DFT results

r2SCAN run on Mg2Ag2Zn (C2/m) finished: absorption cross section per particle volume (C_abs/V) for a small sphere immersed in water, 400 to 700 nm = 11 μm²/μm³, absorption cross section per particle volume (C_abs/V) for a small sphere immersed in water, 700 to 1350 nm = 4.0 μm²/μm³
r2SCAN run on orthorhombic Y3SeO7 (C222_1) finished: absorption cross section per particle volume (C_abs/V) for a small sphere immersed in water, 400 to 700 nm = 2.2 μm²/μm³, absorption cross section per particle volume (C_abs/V) for a small sphere immersed in water, 700 to 1350 nm = 0.79 μm²/μm³
r2SCAN run on Ba4CaSb3O12 (Im-3m) finished: absorption cross section per particle volume (C_abs/V) for a small sphere immersed in water, 400 to 700 nm = 0.41 μm²/μm³, absorption cross section per particle volume (C_abs/V) for a small sphere immersed in water, 700 to 1350 nm = 1.7 μm²/μm³
r2SCAN run on orthorhombic Au2La3N (Cmcm) finished: absorption cross section per particle volume (C_abs/V) for a small sphere immersed in water, 400 to 700 nm = 28 μm²/μm³, absorption cross section per particle volume (C_abs/V) for a small sphere immersed in water, 700 to 1350 nm = 7.3 μm²/μm³
r2SCAN+rVV10 run on Th4GeTe4 (C2/m) finished: absorption cross section per particle volume (C_abs/V) for a small sphere immersed in water, 400 to 700 nm = 9.4 μm²/μm³, absorption cross section per particle volume (C_abs/V) for a small sphere immersed in water, 700 to 1350 nm = 14 μm²/μm³
r2SCAN run on tetragonal SnPdCu2S4 (I-42m) finished: absorption cross section per particle volume (C_abs/V) for a small sphere immersed in water, 400 to 700 nm = 18 μm²/μm³, absorption cross section per particle volume (C_abs/V) for a small sphere immersed in water, 700 to 1350 nm = 17 μm²/μm³
r2SCAN run on tetragonal Au5GeBi (P4/mmm) finished: absorption cross section per particle volume (C_abs/V) for a small sphere immersed in water, 400 to 700 nm = 14 μm²/μm³, absorption cross section per particle volume (C_abs/V) for a small sphere immersed in water, 700 to 1350 nm = 3.7 μm²/μm³
r2SCAN run on YRhIr (Imma) finished: absorption cross section per particle volume (C_abs/V) for a small sphere immersed in water, 400 to 700 nm = 12 μm²/μm³, absorption cross section per particle volume (C_abs/V) for a small sphere immersed in water, 700 to 1350 nm = 2.9 μm²/μm³
r2SCAN run on hexagonal Ni2FeLa (P6_3/mmc) finished: absorption cross section per particle volume (C_abs/V) for a small sphere immersed in water, 400 to 700 nm = 14 μm²/μm³, absorption cross section per particle volume (C_abs/V) for a small sphere immersed in water, 700 to 1350 nm = 5.2 μm²/μm³
r2SCAN run on tetragonal Ga2La3 (P4/mbm) finished: absorption cross section per particle volume (C_abs/V) for a small sphere immersed in water, 400 to 700 nm = 22 μm²/μm³, absorption cross section per particle volume (C_abs/V) for a small sphere immersed in water, 700 to 1350 nm = 5.2 μm²/μm³
r2SCAN run on hexagonal AuTi4C2S (P-6m2) finished: absorption cross section per particle volume (C_abs/V) for a small sphere immersed in water, 400 to 700 nm = 17 μm²/μm³, absorption cross section per particle volume (C_abs/V) for a small sphere immersed in water, 700 to 1350 nm = 5.5 μm²/μm³
r2SCAN run on orthorhombic Ir3Co (Imm2) finished: absorption cross section per particle volume (C_abs/V) for a small sphere immersed in water, 400 to 700 nm = 8.0 μm²/μm³, absorption cross section per particle volume (C_abs/V) for a small sphere immersed in water, 700 to 1350 nm = 2.9 μm²/μm³
r2SCAN run on orthorhombic Zn3Pd5 (Pbam) finished: absorption cross section per particle volume (C_abs/V) for a small sphere immersed in water, 400 to 700 nm = 19 μm²/μm³, absorption cross section per particle volume (C_abs/V) for a small sphere immersed in water, 700 to 1350 nm = 3.7 μm²/μm³
r2SCAN run on monoclinic ordered W0.5Mo0.5Si2 (C2/m) finished: absorption cross section per particle volume (C_abs/V) for a small sphere immersed in water, 400 to 700 nm = 3.1 μm²/μm³, absorption cross section per particle volume (C_abs/V) for a small sphere immersed in water, 700 to 1350 nm = 1.3 μm²/μm³
r2SCAN run on orthorhombic Pt3Ge2 (Cmcm) finished: absorption cross section per particle volume (C_abs/V) for a small sphere immersed in water, 400 to 700 nm = 15 μm²/μm³, absorption cross section per particle volume (C_abs/V) for a small sphere immersed in water, 700 to 1350 nm = 5.3 μm²/μm³
r2SCAN run on tetragonal CdPd2Pr2 (P4/mbm) finished: absorption cross section per particle volume (C_abs/V) for a small sphere immersed in water, 400 to 700 nm = 19 μm²/μm³, absorption cross section per particle volume (C_abs/V) for a small sphere immersed in water, 700 to 1350 nm = 6.0 μm²/μm³
r2SCAN run on orthorhombic Ga4CuRu3 (Pmmm) finished: absorption cross section per particle volume (C_abs/V) for a small sphere immersed in water, 400 to 700 nm = 15 μm²/μm³, absorption cross section per particle volume (C_abs/V) for a small sphere immersed in water, 700 to 1350 nm = 5.7 μm²/μm³
r2SCAN+rVV10 run on monoclinic SnLiN (C2/m) finished: absorption cross section per particle volume (C_abs/V) for a small sphere immersed in water, 400 to 700 nm = 11 μm²/μm³, absorption cross section per particle volume (C_abs/V) for a small sphere immersed in water, 700 to 1350 nm = 3.5 μm²/μm³
r2SCAN run on tetragonal Nb2Sr2O5N (P4/mmm) finished: absorption cross section per particle volume (C_abs/V) for a small sphere immersed in water, 400 to 700 nm = 2.3 μm²/μm³, absorption cross section per particle volume (C_abs/V) for a small sphere immersed in water, 700 to 1350 nm = 33 μm²/μm³
r2SCAN run on NiPdPtAl (Pmmm) finished: absorption cross section per particle volume (C_abs/V) for a small sphere immersed in water, 400 to 700 nm = 14 μm²/μm³, absorption cross section per particle volume (C_abs/V) for a small sphere immersed in water, 700 to 1350 nm = 3.8 μm²/μm³
r2SCAN run on monoclinic Tl3AgBa2 (Cm) finished: absorption cross section per particle volume (C_abs/V) for a small sphere immersed in water, 400 to 700 nm = 17 μm²/μm³, absorption cross section per particle volume (C_abs/V) for a small sphere immersed in water, 700 to 1350 nm = 4.6 μm²/μm³
r2SCAN run on Ag5BiSe6 (C2/m) finished: absorption cross section per particle volume (C_abs/V) for a small sphere immersed in water, 400 to 700 nm = 22 μm²/μm³, absorption cross section per particle volume (C_abs/V) for a small sphere immersed in water, 700 to 1350 nm = 6.7 μm²/μm³
r2SCAN run on monoclinic MoW2Nb8 (C2/m) finished: absorption cross section per particle volume (C_abs/V) for a small sphere immersed in water, 400 to 700 nm = 12 μm²/μm³, absorption cross section per particle volume (C_abs/V) for a small sphere immersed in water, 700 to 1350 nm = 4.1 μm²/μm³
r2SCAN run on CaAgGa2Al (I-4m2) finished: absorption cross section per particle volume (C_abs/V) for a small sphere immersed in water, 400 to 700 nm = 14 μm²/μm³, absorption cross section per particle volume (C_abs/V) for a small sphere immersed in water, 700 to 1350 nm = 8.4 μm²/μm³